First-principles data

crystal; symmetry; functional; result
Cl6CoCs4; Cc, no. 9; r2SCAN+U+rVV10; "nearest neighbours (Co–Cl) 2.25 Å; nearest neighbours (Cs–Cl) 3.29 Å"
C12H9Cl2NO4; P-1, no. 2; r2SCAN+rVV10; nearest neighbours (C–Cl) 1.72 Å
Ca4Cu3Pd; Pmm2, no. 25; r²SCAN; "nearest neighbours (Cu–Cu) 2.44 Å; nearest neighbours (Pd–Cu) 2.56 Å; nearest neighbours (Ca–Cu) 2.97 Å; nearest neighbours (Ca–Pd) 3.03 Å"
AuHf3N; Pm-3m, no. 221; r²SCAN; "nearest neighbours (Hf–N) 2.19 Å; nearest neighbours (Hf–Au) 3.10 Å"
CeHgS5Sr2; Cmc2_1, no. 36; r2SCAN+rVV10; "nearest neighbours (Hg–S) 2.42 Å; nearest neighbours (Ce–S) 2.66 Å; nearest neighbours (Sr–S) 3.00 Å"
Fe4NiRh5; P4/mmm; r²SCAN; "nearest neighbours (Fe–Rh) 2.53 Å; nearest neighbours (Ni–Rh) 2.58 Å"
AuCaLaTe3; C2/m, no. 12; r2SCAN+rVV10; "nearest neighbours (Au–Te) 2.70 Å; nearest neighbours (Ca–Te) 3.16 Å; nearest neighbours (La–Te) 3.18 Å"
AgSbSe2; Cm, no. 8; r2SCAN+rVV10; "nearest neighbours (Sb–Se) 2.53 Å; nearest neighbours (Ag–Se) 2.70 Å"
LaFe2Si; R3m; r²SCAN; "nearest neighbours (Fe–Fe) 2.38 Å; nearest neighbours (Fe–Si) 2.40 Å; nearest neighbours (La–Si) 3.06 Å"
BiNa3Pu2S6; C2/m, no. 12; r²SCAN; "nearest neighbours (Pu–S) 2.81 Å; nearest neighbours (Bi–S) 2.83 Å; nearest neighbours (Na–S) 2.93 Å"
N2ScTa; P6_3/mmc, no. 194; r²SCAN; "nearest neighbours (Sc–N) 2.20 Å; nearest neighbours (Ta–N) 2.21 Å"
Ce2Pt3ZnSi4; P-4m2; r²SCAN; "nearest neighbours (Pt–Si) 2.43 Å; nearest neighbours (Zn–Si) 2.51 Å; nearest neighbours (Ce–Si) 3.22 Å"
C15H5NO9Ru3S; P-1, no. 2; r2SCAN+rVV10; "nearest neighbours (H–C) 1.08 Å; nearest neighbours (C–O) 1.14 Å; nearest neighbours (C–C) 1.39 Å; nearest neighbours (N–C) 1.41 Å; nearest neighbours (Ru–C) 1.88 Å; nearest neighbours (Ru–S) 2.38 Å"
B4CrFe2; Immm, no. 71; r²SCAN; "nearest neighbours (B–B) 1.70 Å; nearest neighbours (Fe–B) 2.08 Å; nearest neighbours (Cr–B) 2.27 Å"
F8V2Zr; C2/m, no. 12; r2SCAN+U; "nearest neighbours (Zr–F) 2.01 Å; nearest neighbours (V–F) 2.06 Å"
BaZnMnF6; P312; r2SCAN+U; "nearest neighbours (Zn–F) 2.04 Å; nearest neighbours (Mn–F) 2.12 Å; nearest neighbours (Ba–F) 2.62 Å"
Am2O8Ti3; C2/m, no. 12; r2SCAN+U; "nearest neighbours (Ti–O) 1.94 Å; nearest neighbours (Am–O) 2.35 Å"
C3H5NO3; P21/c; r2SCAN+rVV10; "nearest neighbours (H–N) 1.02 Å; nearest neighbours (H–O) 1.04 Å; nearest neighbours (C–H) 1.09 Å; nearest neighbours (C–O) 1.22 Å"
Cu2La3Zn; Cmmm, no. 65; r²SCAN; "nearest neighbours (La–Cu) 3.08 Å; nearest neighbours (La–Zn) 3.19 Å"
BaLa2Ta2N6; I4/mmm; r²SCAN; "nearest neighbours (Ta–N) 1.89 Å; nearest neighbours (La–N) 2.50 Å; nearest neighbours (Ba–N) 2.89 Å"
NpTe4Tl3; Cmmm, no. 65; r2SCAN+rVV10; "nearest neighbours (Np–Te) 3.08 Å; nearest neighbours (Tl–Te) 3.22 Å"
Ni15Sb4Sn; P4/mmm, no. 123; r²SCAN; "nearest neighbours (Ni–Sb) 2.59 Å; nearest neighbours (Ni–Ni) 2.60 Å; nearest neighbours (Ni–Sn) 2.61 Å"
SrRu4Sb12; Im-3; r²SCAN; "nearest neighbours (Ru–Sb) 2.64 Å; nearest neighbours (Sr–Sb) 3.54 Å"
BGeNb4; P4/mcc, no. 124; r²SCAN; "nearest neighbours (Nb–B) 2.44 Å; nearest neighbours (Ge–Ge) 2.55 Å"
AlCrMg14; P-6m2, no. 187; r²SCAN; "nearest neighbours (Mg–Mg) 3.07 Å; nearest neighbours (Mg–Al) 3.09 Å; nearest neighbours (Mg–Cr) 3.09 Å"
In2Sc5Ti; Amm2, no. 38; r²SCAN; "nearest neighbours (Sc–Sc) 3.11 Å; nearest neighbours (Sc–In) 3.12 Å; nearest neighbours (Sc–Ti) 3.13 Å"
NiCuSn; P42/mmc; r²SCAN; "nearest neighbours (Ni–Cu) 2.51 Å; nearest neighbours (Ni–Sn) 2.51 Å"
Ba2LiN4Tc; P2_1/m, no. 11; r²SCAN; "nearest neighbours (Tc–N) 1.79 Å; nearest neighbours (Li–N) 1.94 Å; nearest neighbours (Ba–N) 2.78 Å"
Ba5Hf4S13; I4/mmm; r2SCAN+rVV10; "nearest neighbours (Hf–S) 2.48 Å; nearest neighbours (Ba–S) 3.10 Å"
BaHgSb2Sr; Cmc2_1, no. 36; r2SCAN+rVV10; "nearest neighbours (Hg–Sb) 2.89 Å; nearest neighbours (Sr–Sb) 3.27 Å; nearest neighbours (Ba–Sb) 3.44 Å"
Li3Se8Sm3Zr; R-3m, no. 166; r2SCAN+rVV10; "nearest neighbours (Zr–Se) 2.72 Å; nearest neighbours (Li–Se) 2.80 Å; nearest neighbours (Sm–Se) 2.88 Å"
Ba6Cu2Ir; Pnnm, no. 58; r²SCAN; "nearest neighbours (Ba–Ir) 3.04 Å; nearest neighbours (Ba–Cu) 3.25 Å"